Computed values

r²SCAN gives orthorhombic ZrO<sub>2</sub> (Pbca) a conventional cell volume (Z = 8) of 321.0 Å³. r²SCAN predicts that In2GaSbAs2 (Imm2) has a conventional cell volume of 342.5 Å³ and a number of atoms in the cell of 12. r²SCAN predicts that ErCu2Ge2 (I4/mmm) has a conventional cell volume (10 atoms) of 163.9 Å³ and a volume per atom of 16.39 Å³. r²SCAN predicts that tetragonal Ni<sub>4</sub>PdSc<sub>5</sub> (P4/mmm) has a conventional cell volume (10 atoms) of 160.5 Å³ and a volume per atom of 16.05 Å³. r²SCAN gives rhombohedral Ti<sub>2</sub>SiN (R-3m) a conventional cell volume (hexagonal axes) of 150.1 Å³ and a number of atoms in the cell of 12. PBEsol gives Ag4Cu3 (I4/mmm) a conventional cell volume (14 atoms) of 201.5 Å³ and a volume per atom of 14.40 Å³. HSE06 gives rhombohedral Ga<sub>3</sub>InO<sub>6</sub> (R3) a conventional cell volume (hexagonal axes) of 309.6 Å³ and a number of formula units Z of 3. r²SCAN predicts that Sc2Mn3Si (P63/mmc) has a conventional cell volume (Z = 2) of 193.3 Å³. Stillinger-Weber (force field) gives Hg6S2Te3Se (Cm) a conventional cell volume of 710.5 Å³, a number of formula units Z of 2 and a volume per atom of 29.60 Å³. PBE predicts that CsCl-type IrAl has a conventional cell volume of 27.43 Å³ and a number of formula units Z of 1. PBE predicts that BaH2 (Pnma) has a conventional cell volume of 222.4 Å³, a number of atoms in the cell of 12 and a volume per atom of 18.53 Å³. HSE06 gives tetragonal V<sub>3</sub>TaCN<sub>3</sub> (P4mm) a conventional cell volume of 73.23 Å³ and a number of atoms in the cell of 8. PBE gives rhombohedral Au<sub>3</sub>Rb<sub>2</sub>KSb<sub>2</sub> (R-3m) a conventional cell volume (hexagonal axes) of 829.2 Å³ and a number of formula units Z of 3. r2SCAN+rVV10 gives tetragonal SnZrTe (P4/nmm) a conventional cell volume (Z = 2) of 145.5 Å³. LDA predicts that orthorhombic FeSbAs (Pmn2<sub>1</sub>) has a conventional cell volume (6 atoms) of 100.5 Å³ and a volume per atom of 16.75 Å³. PET-MAD-S 1.6+D3(BJ) (machine-learned potential) gives orthorhombic GaLiAsCl (I2<sub>1</sub>2<sub>1</sub>2<sub>1</sub>) a conventional cell volume of 354.5 Å³ and a number of formula units Z of 4.